r2SCAN predicts that Ho-124 (Ba2HoCu4O8) has an electrons per atom (filled shells, Ba 5p) of 5.9, a band centre from the Fermi level (filled shells, Ba 5p) of -11.38 eV, an electrons per atom (filled shells, Ho 5d) of 1.2, a band centre from the Fermi level (filled shells, Ho 5d) of -3.84 eV, an electrons per atom (filled shells, Cu 3d) of 9.2 and a band centre from the Fermi level (filled shells, Cu 3d) of -2.87 eV. r2SCAN gives rhombohedral SrPt6Al12 in R-3m an electrons per atom (filled shells, Pt 5d) of 9.0, a band centre from the Fermi level (filled shells, Pt 5d) of -4.72 eV, an electrons per atom (filled shells, Al 3p) of 2.2 and a band centre from the Fermi level (filled shells, Al 3p) of -4.22 eV. r2SCAN+rVV10 gives monoclinic Bi2WO4(TeO3)2 in C2/c an electrons per atom (filled shells, Bi 6s) of 1.8, a band centre from the valence band top (filled shells, Bi 6s) of -8.07 eV, an electrons per atom (filled shells, Bi 6p) of 1.2, a band centre from the valence band top (filled shells, Bi 6p) of -4.12 eV, an electrons per atom (filled shells, W 5d) of 3.1 and a band centre from the valence band top (filled shells, W 5d) of -4.42 eV. r2SCAN+rVV10 predicts that BaTiSe3 in P63/mmc has an electrons per atom (filled shells, Ba 5p) of 6.0, a band centre from the Fermi level (filled shells, Ba 5p) of -13.28 eV, an electrons per atom (filled shells, Ti 3d) of 2.7, a band centre from the Fermi level (filled shells, Ti 3d) of -2.81 eV, an electrons per atom (filled shells, Se 4p) of 4.8 and a band centre from the Fermi level (filled shells, Se 4p) of -2.56 eV. r2SCAN gives orthorhombic La2RhN3 in Immm an electrons per atom (filled shells, La 5d) of 1.5, a band centre from the Fermi level (filled shells, La 5d) of -2.19 eV, an electrons per atom (filled shells, La 4f) of 0.2, a band centre from the Fermi level (filled shells, La 4f) of -1.38 eV, an electrons per atom (filled shells, Rh 4d) of 7.5 and a band centre from the Fermi level (filled shells, Rh 4d) of -3.06 eV. r2SCAN gives tetragonal Ta5AlSi2 in I4/mcm an electrons per atom (filled shells, Ta 5d) of 4.1, a band centre from the Fermi level (filled shells, Ta 5d) of -2.54 eV, an electrons per atom (filled shells, Al 3p) of 2.4, a band centre from the Fermi level (filled shells, Al 3p) of -2.95 eV, an electrons per atom (filled shells, Si 3p) of 2.9 and a band centre from the Fermi level (filled shells, Si 3p) of -4.37 eV. r2SCAN+rVV10 predicts that monoclinic RbTiTe2 in C2/c has an electrons per atom (filled shells, Te 5p) of 4.7 and a band centre from the valence band top (filled shells, Te 5p) of -2.18 eV. r2SCAN gives Y3ReB7 in Cmcm an electrons per atom (filled shells, Y 4d) of 2.0, a band centre from the Fermi level (filled shells, Y 4d) of -2.97 eV, an electrons per atom (filled shells, Re 5d) of 5.7, a band centre from the Fermi level (filled shells, Re 5d) of -2.85 eV, an electrons per atom (filled shells, B 2p) of 2.5 and a band centre from the Fermi level (filled shells, B 2p) of -3.67 eV. r2SCAN+rVV10 gives Ca8BiAs5 in I-4 an electrons per atom (filled shells, As 4p) of 4.8 and a band centre from the Fermi level (filled shells, As 4p) of -1.33 eV. r2SCAN gives orthorhombic La2YAu3 in Cmmm an electrons per atom (filled shells, Au 5d) of 9.6 and a band centre from the Fermi level (filled shells, Au 5d) of -4.95 eV. r2SCAN predicts that hexagonal Mg2Zn in P6_222 has an electrons per atom (filled shells, Zn 3d) of 10 and a band centre from the Fermi level (filled shells, Zn 3d) of -7.75 eV. r2SCAN+U gives cubic CaCu3Ga2Nb2O12 in Pn-3 an electrons per atom (filled shells, Nb 4d) of 2.5, a band centre from the valence band top (filled shells, Nb 4d) of -4.07 eV, an electrons per atom (filled shells, O 2p) of 5.0 and a band centre from the valence band top (filled shells, O 2p) of -2.71 eV. r2SCAN gives SrSb2O6 in P63/mcm an electrons per atom (filled shells, Sb 5s) of 0.7, a band centre from the valence band top (filled shells, Sb 5s) of -7.39 eV, an electrons per atom (filled shells, Sb 5p) of 1.1, a band centre from the valence band top (filled shells, Sb 5p) of -3.99 eV, an electrons per atom (filled shells, O 2p) of 5.1 and a band centre from the valence band top (filled shells, O 2p) of -1.85 eV. r2SCAN predicts that tetragonal Mn3Pt12Ag in P4/mmm has an electrons per atom (filled shells, Mn 3d) of 5.5, a band centre from the Fermi level (filled shells, Mn 3d) of -2.89 eV, an electrons per atom (filled shells, Pt 5d) of 9.0, a band centre from the Fermi level (filled shells, Pt 5d) of -3.36 eV, an electrons per atom (filled shells, Ag 4d) of 9.8 and a band centre from the Fermi level (filled shells, Ag 4d) of -4.55 eV. r2SCAN gives SrLa2YIr in P4/mmm an electrons per atom (filled shells, La 5d) of 2.3, a band centre from the Fermi level (filled shells, La 5d) of -1.76 eV, an electrons per atom (filled shells, La 4f) of 0.2, a band centre from the Fermi level (filled shells, La 4f) of -1.96 eV, an electrons per atom (filled shells, Y 4d) of 1.8 and a band centre from the Fermi level (filled shells, Y 4d) of -1.64 eV. r2SCAN+U gives tetragonal PbMn(SO4)2 in P4_32_12 an electrons per atom (filled shells, Pb 6s) of 2.0, a band centre from the valence band top (filled shells, Pb 6s) of -5.31 eV, an electrons per atom (filled shells, Pb 6p) of 0.8, a band centre from the valence band top (filled shells, Pb 6p) of -4.77 eV, an electrons per atom (filled shells, Mn 3d) of 5.1 and a band centre from the valence band top (filled shells, Mn 3d) of -1.83 eV. r2SCAN predicts that hexagonal HfAgGa in P-6m2 has an electrons per atom (filled shells, Hf 5d) of 3.1, a band centre from the Fermi level (filled shells, Hf 5d) of -2.18 eV, an electrons per atom (filled shells, Ag 4d) of 9.6, a band centre from the Fermi level (filled shells, Ag 4d) of -5.65 eV, an electrons per atom (filled shells, Ga 4s) of 1.2 and a band centre from the Fermi level (filled shells, Ga 4s) of -6.88 eV. r2SCAN gives tetragonal BaRhPdSb2 in P4/nmm an electrons per atom (filled shells, Ba 5p) of 6.0, a band centre from the Fermi level (filled shells, Ba 5p) of -13.30 eV, an electrons per atom (filled shells, Rh 4d) of 8.5, a band centre from the Fermi level (filled shells, Rh 4d) of -2.41 eV, an electrons per atom (filled shells, Pd 4d) of 9.4 and a band centre from the Fermi level (filled shells, Pd 4d) of -2.97 eV. r2SCAN+rVV10 gives TlGaCl5 in P-1 an electrons per atom (filled shells, Tl 6s) of 1.5, a band centre from the valence band top (filled shells, Tl 6s) of -3.62 eV, an electrons per atom (filled shells, Tl 6p) of 0.9, an electrons per atom (filled shells, Ga 4s) of 0.9, a band centre from the valence band top (filled shells, Ga 4s) of -7.71 eV and an electrons per atom (filled shells, Ga 4p) of 1.5. r2SCAN gives Heusler Ni2TiGa in Fm-3m an electrons per atom (filled shells, Ga 4p) of 2.8 and a band centre from the Fermi level (filled shells, Ga 4p) of -3.75 eV. r2SCAN predicts that monoclinic Ca5Ag4 in C2/m has an electrons per atom (filled shells, Ag 4d) of 9.9 and a band centre from the Fermi level (filled shells, Ag 4d) of -5.15 eV. r2SCAN+rVV10 gives monoclinic AgAuTe in C2/m an electrons per atom (filled shells, Te 5p) of 4.5 and a band centre from the Fermi level (filled shells, Te 5p) of -3.02 eV. r2SCAN+rVV10 gives monoclinic RbKBe2Cl6 in C2/c an electrons per atom (filled shells, Rb 4p) of 6.0, a band centre from the valence band top (filled shells, Rb 4p) of -8.18 eV, an electrons per atom (filled shells, K 3p) of 6.0, a band centre from the valence band top (filled shells, K 3p) of -11.12 eV, an electrons per atom (filled shells, Cl 3p) of 5.5 and a band centre from the valence band top (filled shells, Cl 3p) of -1.26 eV. r2SCAN gives orthorhombic Ba2VO4Cl in Pbcm an electrons per atom (filled shells, Ba 5p) of 6.0, a band centre from the valence band top (filled shells, Ba 5p) of -9.94 eV, an electrons per atom (filled shells, V 3d) of 3.0, a band centre from the valence band top (filled shells, V 3d) of -2.53 eV, an electrons per atom (filled shells, O 2p) of 5.0 and a band centre from the valence band top (filled shells, O 2p) of -1.52 eV. r2SCAN predicts that NbV2B4 in Immm has an electrons per atom (filled shells, Nb 4d) of 4.1, a band centre from the Fermi level (filled shells, Nb 4d) of -4.52 eV, an electrons per atom (filled shells, V 3d) of 3.9, a band centre from the Fermi level (filled shells, V 3d) of -2.64 eV, an electrons per atom (filled shells, B 2p) of 2.5 and a band centre from the Fermi level (filled shells, B 2p) of -5.24 eV. r2SCAN+rVV10 gives Ra3Mg2As4 in C2/m an electrons per atom (filled shells, As 4s) of 1.8, a band centre from the Fermi level (filled shells, As 4s) of -10.06 eV, an electrons per atom (filled shells, As 4p) of 4.7 and a band centre from the Fermi level (filled shells, As 4p) of -2.02 eV. r2SCAN+U predicts that Ni2(O3)(SO4) in Pmn21 has an electrons per atom (filled shells, Ni 3d) of 8.2, a band centre from the valence band top (filled shells, Ni 3d) of -3.25 eV, an electrons per atom (filled shells, S 3p) of 1.2, a band centre from the valence band top (filled shells, S 3p) of -6.55 eV, an electrons per atom (filled shells, O 2p) of 4.7 and a band centre from the valence band top (filled shells, O 2p) of -3.75 eV. r2SCAN gives Ir3Cu in C2/m an electrons per atom (filled shells, Ir 5d) of 7.9, a band centre from the Fermi level (filled shells, Ir 5d) of -3.66 eV, an electrons per atom (filled shells, Cu 3d) of 9.7 and a band centre from the Fermi level (filled shells, Cu 3d) of -2.93 eV. r2SCAN+U gives rhombohedral BaPuBr6 in R-3 an electrons per atom (filled shells, Ba 5p) of 6.0, a band centre from the valence band top (filled shells, Ba 5p) of -11.48 eV, an electrons per atom (filled shells, Pu 6d) of 2.3, an electrons per atom (filled shells, Pu 5f) of 4.9, a band centre from the valence band top (filled shells, Pu 5f) of -1.71 eV and an electrons per atom (filled shells, Br 4p) of 5.4. r2SCAN predicts that PtCd2Ga in P63/mmc has an electrons per atom (filled shells, Pt 5d) of 9.2, a band centre from the Fermi level (filled shells, Pt 5d) of -3.75 eV, an electrons per atom (filled shells, Cd 4d) of 10, a band centre from the Fermi level (filled shells, Cd 4d) of -9.37 eV, an electrons per atom (filled shells, Ga 4s) of 1.5 and a band centre from the Fermi level (filled shells, Ga 4s) of -6.80 eV. r2SCAN+U gives monoclinic KFe2(PO4)2 in P2_1/c an electrons per atom (filled shells, K 3p) of 6.0, a band centre from the valence band top (filled shells, K 3p) of -12.97 eV, an electrons per atom (filled shells, Fe 3d) of 5.9, a band centre from the valence band top (filled shells, Fe 3d) of -5.25 eV, an electrons per atom (filled shells, P 3p) of 1.0 and a band centre from the valence band top (filled shells, P 3p) of -6.64 eV. r2SCAN+U gives triclinic AcCuIrO5 in P-1 an electrons per atom (filled shells, Ir 5d) of 6.3, a band centre from the valence band top (filled shells, Ir 5d) of -4.23 eV, an electrons per atom (filled shells, O 2p) of 4.8 and a band centre from the valence band top (filled shells, O 2p) of -3.64 eV.